| formula | symmetry | case | method | result | measured |
|---|---|---|---|---|---|
| SrRhGe$_3$ | I4mm, no. 107 | - | r²SCAN | lowest optical phonon frequency at Γ (imaginary shown as negative) 106.4 cm⁻¹ | - |
| AgBi$_3$S$_5$ | C2/m, no. 12 | - | r2SCAN shifted to the HSE06 gap | index of refraction along c at a wavelength of 589 nm 4.19; n(589 nm) for E ⊥ bc 4.41; refractive index n$_b$ at 589 nm 4.70 | - |
| C$_{15}$H$_{17}$ClO | P2$_1$, no. 4 | - | r2SCAN+rVV10 | E$_{hull}$ 156 meV atom⁻¹; E$_{coh}$ per atom 4.81 eV/atom; ρ$_{calc}$ 1.34 g cm⁻³ | - |
| SrCa2Au2 | P4/mbm | - | r²SCAN | first-neighbor distance r(Au–Au) 3.03 angstrom; minimum Ca–Au interatomic distance 3.18 angstrom; minimum Sr–Au interatomic distance 3.20 angstrom | - |
| Na$_3$Cd$_2$RuO$_6$ | C2/m, no. 12 | - | r²SCAN | Weiss temperature -196 K | - |
| Tl2PtCl6 | #225 | - | r2SCAN+rVV10 | E$_{hull}$ 0.0 meV atom⁻¹; E$_{coh}$ per atom 3.12 eV/atom; ρ$_{calc}$ 5.95 g cm⁻³; SOC-corrected formation energy -1.004 eV/atom | density = 5.76 g/cm³ (290 K) |
| Tl$_3$Cu$_3$Ta$_2$S$_8$ | C2, no. 5 | - | r2SCAN+rVV10 | net magnetic moment μ 0.00 μ_B/atom | - |
| SrRh$_5$Sb$_3$ | Cmcm, no. 63 | - | r²SCAN | hyperbolic bandwidth 0.00 eV; ⟨ε$_2$^inter⟩ (800–2500 nm) 37 | - |
| Ba2PuO2(PO4)2 | C2/m | - | r2SCAN+U | E$_{hull}$ 0.0 meV atom⁻¹; ρ$_{calc}$ 5.26 g cm⁻³ | - |
| Zn$_3$MnS$_4$ | P3m1, no. 156 | - | r²SCAN | shear modulus 30 GPa; Young's modulus E 78 GPa | - |
| ScAl7N8 | Cm | at 600 K | r²SCAN | cutoff frequency for 50% of the phonon heat transport 136 cm⁻¹; cutoff frequency for 90% of the phonon heat transport 398 cm⁻¹ | - |
| Y$_2$SbSe | Pmmn, no. 59 | - | r2SCAN with the coupling to phonons | r2SCAN Sommerfeld coefficient 4.73 mJ/(mol K²) | - |